Crystal & Space group & Theory & Isochoric heat capacity (50 K) [J/(mol K)] & Isochoric heat capacity (100 K) [J/(mol K)] & Isochoric heat capacity (200 K) [J/(mol K)] & Isochoric heat capacity (298 K) [J/(mol K)] & Isochoric heat capacity (600 K) [J/(mol K)] & Isochoric heat capacity (1000 K) [J/(mol K)] \\
\hline
Ca3AsN & Pnma & r2SCAN & 30.5 & 67.0 & 100.0 & 112.0 & 121.0 & 123.5 \\
F7 Ge1 Y1 & P2_1/c & r2SCAN & 29.7 & 82.8 & 150.3 & 181.8 & 211.5 & 219.6 \\
Al1 Mo4 S8 & F-43m & r2SCAN & 36 & 118 & 230 & 274 & 311 & 320 \\
Ag2 Ba1 Se4 Sn1 & I222 & r2SCAN+rVV10 & 104.0 & 156.8 & 185.6 & 192.8 & 197.6 & 199.2 \\
Ca2 Nb1 O6 Rh1 & P2_1/c & r2SCAN & 21 & 75 & 155 & 194 & 232 & 243 \\
Ba3NiSb2O9 & P63/mmc & r2SCAN+U & 70 & 158 & 256 & 304 & 352 & 366 \\
LaPdBi & F-43m & r2SCAN+rVV10 & 41.1 & 63.3 & 71.7 & 73.5 & 74.4 & 74.7 \\
Mg1 O6 Pt1 Ta1 & P4_2nm & r2SCAN & 22.5 & 62.1 & 129.6 & 168.3 & 207.0 & 217.8 \\
Bi1 Ca2 In1 O6 & P2_1/c & r2SCAN & 34 & 92 & 168 & 203 & 236 & 244 \\
Cu3 Si1 & Pmmn & r2SCAN & 22.4 & 58.0 & 85.2 & 92.8 & 98.0 & 99.2 \\
Bi3 S6 Sc1 & R-3 & r2SCAN+rVV10 & 85 & 159 & 217 & 233 & 245 & 248 \\
As1 Mn1 Rh1 & P-62m & r2SCAN & 22.8 & 49.5 & 66.6 & 70.8 & 73.8 & 74.4 \\